Simulation summary

Na2 O6 Te1 Zr1 [P2<sub>1</sub>/c, No. 14] by G0W0 with spin-orbit coupling => calculated band-gap energy 5.4 eV
orthorhombic Ba<sub>2</sub>SiO<sub>4</sub> [Pnma, No. 62], start: r²SCAN by GW (G0W0 from r2SCAN) => calculated band-gap energy 7.5 eV